At the SevenNet-0 (machine-learned potential) level, KCl shows a cell volume of 258.7 Å³ and a number of atoms in the cell of 8.
According to PBE+U, monoclinic Na₃IrMn₂O₆ (#12) has a unit cell volume of 278.6 Å³ and a number of atoms in the cell of 24.